When Sb on the Ga site (Sb$_{\mathrm{Ga}}$) in ordered GaSb$_{0.75}$As$_{0.25}$ (I-42m) (under the most favorable growth conditions for the defect) is calculated with r²SCAN+rVV10 with HSE06 band edges, the defect formation energy at mid-gap is 1.62 eV. When Li substituting for Hg (Li$_{\mathrm{Hg}}$) in Ag$_2$HgGeS$_4$ (I-42m) (under the most favorable growth conditions for the defect) is calculated with r²SCAN with HSE06 band edges, the defect formation energy at mid-gap is 0.29 eV. We ran r²SCAN+rVV10 with HSE06 band edges on N substituting for Se (N$_{\mathrm{Se}}$) in ordered Cd$_{0.5}$Zn$_{0.5}$Se (P3m1) (1b site (1/3, 2/3, 0.85), under the growth conditions most favorable for the defect) (remark: further charges may be stable) and found that its defect formation energy at mid-gap is 2.25 eV. We ran r²SCAN with HSE06 band edges on Na on the Ga site (Na$_{\mathrm{Ga}}$) in Na$_8$Ga$_2$O$_7$ (P2$_1$/c) (4e (0.19, 0.72, 0.15), under optimal growth conditions for forming this defect) (remark: further charges may be stable) and found that its defect formation energy at mid-gap is 1.42 eV. When Er substituting for Mg (Er$_{\mathrm{Mg}}$) in orthorhombic MgSnN$_2$ (atomic chemical potentials pinned by the products of host decomposition) is calculated with r²SCAN with HSE06 band edges, the defect formation energy at mid-gap is 0.31 eV. We ran r²SCAN+rVV10 with HSE06 band edges on La on Hg's site in HgCd7Te8 (F-43m) (in the growth that favours it most) and found that its defect formation energy at mid-gap is 1.54 eV. We ran r²SCAN with HSE06 band edges on In on Ga's site in In3GaO6 (R-3) (site 3b at 0 0 0.5, in the growth that favours it most) and found that its defect formation energy at mid-gap is 0.25 eV. We ran r²SCAN+rVV10 with HSE06 band edges on O substituting for Cl (O$_{\mathrm{Cl}}$) in PrErH$_2$Cl$_4$ (P-6m2) (site 2i at 2/3 1/3 0.14, in equilibrium with the phases into which the crystal would decompose) and found that its defect formation energy at mid-gap is 2.51 eV. When Fe substituting for Cd (Fe$_{\mathrm{Cd}}$) in CdBe$_2$Se$_3$ (Fdd2) (under the most favorable growth conditions for the defect) is calculated with r²SCAN with HSE06 band edges, the defect formation energy at mid-gap is 0.21 eV. When F on O's site in Pb4O(BO3)(PO4) (P21/c) (site 4e at 0.21 0.72 0.16, in the growth that favours it most) is calculated with r²SCAN with HSE06 band edges (remark: further charges may be stable), the defect formation energy at mid-gap is -0.03 eV. We ran r²SCAN+rVV10 with HSE06 band edges on As substituting for Ge (As$_{\mathrm{Ge}}$) in ordered GeTe$_{0.5}$Se$_{0.5}$ (R3m) (3a site at x = 0, y = 0, z = 0.17, growth conditions giving the lowest defect formation energy) and found that its defect formation energy at mid-gap is 0.15 eV. When a vacant In site (Va$_{\mathrm{In}}$) in LaInS$_3$ (Pnma) (under the most favorable growth conditions for the defect) is calculated with r²SCAN with HSE06 band edges (remark: further charges may be stable), the defect formation energy at mid-gap is 1.21 eV. When a vacant Ga site (Va$_{\mathrm{Ga}}$) in Cu$_2$InGaO$_4$ (P-3m1) (under the most favorable growth conditions for the defect) is calculated with r²SCAN with HSE06 band edges, the defect formation energy at mid-gap is 3.90 eV. When Zr substituting for Y (Zr$_{\mathrm{Y}}$) in Y$_4$Al$_2$O$_9$ (P2$_1$/c) (4e (0.28, 0.09, 0.81), under optimal growth conditions for forming this defect) is calculated with r²SCAN with HSE06 band edges, the defect formation energy at mid-gap is -0.97 eV. When Er substituting for Zr (Er$_{\mathrm{Zr}}$) in Zr$_3$SiO$_8$ (I-42m) (2a site at x = 0, y = 0, z = 0, growth conditions giving the lowest defect formation energy) is calculated with r²SCAN with HSE06 band edges, the defect formation energy at mid-gap is -0.37 eV. When a vacant Ge site (Va$_{\mathrm{Ge}}$) in MgGeN$_2$ (I-42d) (atomic chemical potentials pinned by the products of host decomposition) is calculated with r²SCAN with HSE06 band edges, the defect formation energy at mid-gap is 7.56 eV. We ran r²SCAN+rVV10 with HSE06 band edges on Ni substituting for In (Ni$_{\mathrm{In}}$) in HgIn$_4$P$_4$S (R3m) (3a site at x = 0, y = 0, z = 0.4, growth conditions giving the lowest defect formation energy) and found that its defect formation energy at mid-gap is 2.38 eV. We ran r²SCAN+rVV10 with HSE06 band edges on Nd on Zr's site in 1T-ZrS2 (P-3m1) (in the growth that favours it most) (remark: further charges may be stable) and found that its defect formation energy at mid-gap is 1.79 eV. We ran r²SCAN+rVV10 with HSE06 band edges on Se on the S site (Se$_{\mathrm{S}}$) in ordered SrSe$_{0.75}$S$_{0.25}$ (R-3m) (under the most favorable growth conditions for the defect) and found that its defect formation energy at mid-gap is -0.03 eV. When a vacant S site (Va$_{\mathrm{S}}$) in YPS (Pnma) (growth environment most conducive to this defect, lattice site 4c (0.49, 0.25, 0.69)) is calculated with r²SCAN with HSE06 band edges (remark: further charges may be stable), the defect formation energy at mid-gap is 1.51 eV. We ran r²SCAN with HSE06 band edges on interstitial H in Y2Si2O7 (P21/m) (in the growth that favours it most) and found that its defect formation energy at mid-gap is 1.42 eV. We ran r²SCAN+rVV10 with HSE06 band edges on O on P's site in In4AsP3 (P-43m) (in the growth that favours it most) and found that its defect formation energy at mid-gap is 1.50 eV. When C substituting for N (C$_{\mathrm{N}}$) in SrSiN$_2$ (P2$_1$/c) (4e (0.28, 0.73, 0.12), under optimal growth conditions for forming this defect) is calculated with r²SCAN with HSE06 band edges, the defect formation energy at mid-gap is 1.16 eV. When a H interstitial defect (H$_{\mathrm{i}}$) in Ag$_2$SnTe$_2$Se (Cmc2$_1$) (under the most favorable growth conditions for the defect) is calculated with r²SCAN+rVV10 with HSE06 band edges (remark: further charges may be stable), the defect formation energy at mid-gap is 1.32 eV.